{"compound": "schafarzikite-type MgSb2O4", "system": "native Sb interstitial", "method": "r²SCAN with HSE06 band edges", "remark": "further charges may be stable", "transition level above valence band (0/-1) [eV]": 2.65, "transition level below conduction band (0/-1) [eV]": 0.77}
{"compound": "orthorhombic perovskite CaZrS3", "system": "vacant Ca site", "method": "HSE06", "remark": "further charges may be stable", "transition level above valence band (+4/+2) [eV]": 0.27, "transition level below conduction band (+4/+2) [eV]": 1.76, "transition level above valence band (+2/-2) [eV]": 0.82, "transition level below conduction band (+2/-2) [eV]": 1.21}
{"compound": "beta-NaFeO2-type MgSnN2", "system": "Mg-site Li", "method": "DD-RSH-CAM", "remark": "further charges may be stable", "transition level above valence band (0/-1) [eV]": 1.21, "transition level below conduction band (0/-1) [eV]": 1.50}
{"compound": "Hg3CdS4 (mercury cadmium sulfide)", "space_group": "I-42m, #121", "system": "vacant Cd site", "method": "r²SCAN+rVV10 with HSE06 band edges", "remark": "further charges may be stable", "transition level above valence band (+4/+2) [eV]": 0.27, "transition level below conduction band (+4/+2) [eV]": 0.55, "transition level above valence band (+2/0) [eV]": 0.53, "transition level below conduction band (+2/0) [eV]": 0.29, "transition level above valence band (0/-2) [eV]": 0.64, "transition level below conduction band (0/-2) [eV]": 0.18}
{"compound": "wurtzite-stannite Cu2CdGeSe4", "system": "vacant Cu site", "method": "DD-RSH-CAM", "transition level above valence band (0/-1) [eV]": 0.05, "transition level below conduction band (0/-1) [eV]": 1.29}
{"compound": "α-Al2O3", "space_group": "R-3c", "system": "Cl on O's site next to interstitial O", "method": "HSE06", "transition level above valence band (+2/+1) [eV]": 0.88, "transition level below conduction band (+2/+1) [eV]": 7.23, "transition level above valence band (+1/-1) [eV]": 3.83, "transition level below conduction band (+1/-1) [eV]": 4.27}
{"compound": "α-BeCl2", "system": "vacant Cl site", "method": "r²SCAN+rVV10 with HSE06 band edges", "transition level above valence band (+1/0) [eV]": 4.06, "transition level below conduction band (+1/0) [eV]": 3.79, "transition level above valence band (0/-1) [eV]": 5.86, "transition level below conduction band (0/-1) [eV]": 1.99}
{"compound": "monoclinic Bi4Ti3O12", "system": "Bi-site Pb, 2a (0.45, 0.25, 0.74)", "method": "HSE06", "transition level above valence band (+1/-1) [eV]": 1.06, "transition level below conduction band (+1/-1) [eV]": 2.77}
{"compound": "GaAlTe2 (gallium aluminum telluride)", "space_group": "P-6m2, #187", "system": "vacant Te site, 2i, frac. coords. 2/3 1/3 0.14", "method": "r²SCAN+rVV10 with HSE06 band edges", "remark": "further charges may be stable", "transition level above valence band (0/-1) [eV]": 0.57, "transition level below conduction band (0/-1) [eV]": 0.63}
{"compound": "CsErCdTe3 (cesium erbium cadmium telluride)", "space_group": "Cmcm, #63", "system": "interstitial H", "method": "r²SCAN+rVV10 with HSE06 band edges", "remark": "further charges may be stable; 4f levels left out", "transition level above valence band (+1/-1) [eV]": 0.94, "transition level below conduction band (+1/-1) [eV]": 1.26}
{"compound": "CsOH·3H2O", "space_group": "P21/c, #14", "system": "vacant O site, reduced coordinates (0.3, 0.53, 0.11), position 4e", "method": "DD-RSH-CAM", "remark": "further charges may be stable", "transition level above valence band (+2/0) [eV]": 6.22, "transition level below conduction band (+2/0) [eV]": 3.31}
{"compound": "LaNbO4 (lanthanum niobium oxide)", "space_group": "I41/a, #88", "system": "native O interstitial", "method": "r²SCAN with HSE06 band edges", "transition level above valence band (+2/+1) [eV]": 0.73, "transition level below conduction band (+2/+1) [eV]": 5.04, "transition level above valence band (+1/0) [eV]": 1.13, "transition level below conduction band (+1/0) [eV]": 4.65, "transition level above valence band (0/-2) [eV]": 2.49, "transition level below conduction band (0/-2) [eV]": 3.28}